crystal  space group  system  method  result  measured
VPtSi  Pnma  -  DFT (r2SCAN)  unsigned on-site spin magnetic moment (V, w/ SOC) 1.94 μB  -
CsInSe₂  C2/c  -  r2SCAN+rVV10  Cs 5p PDOS per atom integrated over occupied states 6.0; occupied Cs 5p band center relative to the valence band maximum -7.73 eV; In 5s PDOS per atom integrated over occupied states 1.0; occupied In 5s band center relative to the valence band maximum -5.41 eV; In 5p PDOS per atom integrated over occupied states 1.6; Se 4p PDOS per atom integrated over occupied states 4.8  -
Rb4PbO3  Pbca  -  r2SCAN+SOC  spin-orbit-induced spin splitting in the valence band 0.00 meV; valence-band spin-splitting coefficient α 0.00 eV Å; conduction-band spin splitting 0.00 meV; conduction-band spin-splitting constant α 0.00 eV Å  -
In₂Se₅(112̄) slab  C2/m  top layer Se, then In  r2SCAN+rVV10  isotropic surface stress f (tensile positive) -0.1 N/m  -
Y₃Pd₂Zn₃  P6̄2m  -  DFT (r2SCAN)  first-neighbor distance r(Pd–Zn) 2.82 angstrom; first-neighbor distance r(Y–Pd) 2.89 angstrom  -
Mg₂FeTaO₆  R3  -  r2SCAN+U  first-neighbor distance r(Ta–O) 1.92 angstrom; first-neighbor distance r(Fe–O) 1.95 angstrom; first-neighbor distance r(Mg–O) 2.03 angstrom  -
KPdPS4  P42/mnm  -  r2SCAN+rVV10 shifted to the HSE06 gap  n_o(589 nm) 2.29; RI at 589 nm (along c) 2.03  -
La₄Hf₃O₁₂  R3̄  temperature: 300  Boltzmann equation in the hybrid HSE06  directionally averaged HSE06 κ_L at room temperature 2.64 W/(m K); HSE06 Boltzmann-transport lattice thermal conductivity κ_l along the poorest-conducting direction at room temperature 2.09 W/(m K); ratio of maximum to minimum directional lattice thermal conductivity at room temperature from the Boltzmann transport equation with HSE06 1.39; mean phonon Γ/ω (HSE06, 300 K) 3.2 %; proportion of lattice thermal conductivity due to interband phonon tunnelling at room temperature (Boltzmann transport, HSE06) 22.23 %  -
rock salt PbS  -  -  MS2  incompressibility 60 GPa  bulk modulus = 62 GPa (cubic, polycrystal, 293 K)
CaMgSi  Pnma  (001) surface, ending in Ca over Si, from the bulk band edges  hybrid DFT (HSE06)  E_vac − E_VBM 2.49 eV  -
C₁₃H₁₂N₄O  P2₁  -  r2SCAN+SOC  spin-orbit-induced spin splitting in the valence band 0.00 meV; conduction-band spin splitting 0.00 meV  -
K₃Ag₂NpCl₉  P3̄m1  -  r2SCAN+U  energy above the hull (EAH) 54 meV/atom; calculated density 3.25 g/cm³  -
HF  Cmcm  -  r2SCAN+SOC  r2SCAN+SOC band gap 8.23 eV  -
SrBe₂N₂  I4/mcm  -  hybrid DFT (HSE06)  hole Fermi surface complexity factor (HSE06) 4.2; minimum effective mass of holes over all directions at the HSE06 level 1.68 m0; largest eigenvalue of the HSE06 hole effective mass tensor 14.29 m0; HSE06 minimum direct VB1–VB2 splitting near the VBM 0.15 eV; assured valence-band Fermi surface complexity factor N_v*K* from HSE06 3.6; assured hole density-of-states effective mass (HSE06) 4.69 m0  -
Ti-terminated Ti₂AlC (0001) with an AgMg (110) overlayer  -  -  r2SCAN+rVV10  work of separation 3.05 J m-2; min(W_sep, 2γ_metal) 2.18 J m-2; equilibrium contact angle 0 °; equilibrium interfacial distance d_0 2.50 angstrom  -
AgPdTe2  Pmma  -  DFT (r2SCAN)  density of electronic states at ε_F 0.48 per eV per atom  -
P₂Se  C2/m  -  r2SCAN+SOC  spin-orbit-induced spin splitting in the valence band 0.00 meV; valence-band spin-splitting coefficient α 0.00 eV Å; conduction-band spin splitting 0.00 meV; conduction-band spin-splitting constant α 0.00 eV Å  -
Rb₂LiBS₃  C2  -  r2SCAN+rVV10 shifted to the HSE06 gap  static refractive index n(0) 1.88; optical dielectric constant 3.54; real refractive index (589 nm) 1.94; long-wavelength birefringence 0.160; birefringence value (Δn) at λ = 589 nm 0.185; V_d 22  -
ZnCoTeO₆  P3̄1c  -  r2SCAN+U  average phonon frequency of the Zn atoms 145 cm⁻¹; average phonon frequency of the Co atoms 344 cm⁻¹; average phonon frequency of the Te atoms 241 cm⁻¹; average phonon frequency of the O atoms 481 cm⁻¹  -
CaGaAlSe₄  P4/nbm  -  r2SCAN+rVV10 and r2SCAN  mean energy of the longitudinal polar phonons 30 meV  -
SrAs₂O₆  P3̄1m  neodymium on the strontium site (Nd_Sr), optimal growth conditions for forming the defect  r2SCAN with HSE06 band edges  formation energy E_f of the defect with charge +1 for a Fermi level at the top of the valence band -2.82 eV; formation energy E_f of the defect with charge -1 for a Fermi level at the top of the valence band 7.40 eV  -
Ti₂O₃  Immm  -  DFT (r2SCAN)  total magnetic moment per atom 0.00 μB per atom  -
YWN₃  R3c  -  DFT (r2SCAN)  highest phonon frequency ω_max 984 cm⁻¹; mean vibrational frequency 375 cm⁻¹; Debye temperature from the mean lattice vibrational frequency 720 K; widest phononic band gap 115 cm⁻¹; energy of zero-point lattice vibrations 69.8 meV/atom; c_V(298 K) 0.296 J/(g K)  -
Lu₄FeCo₃C₄  P4̄m2  -  DFT (r2SCAN)  calculated band-gap energy 0.00 eV  -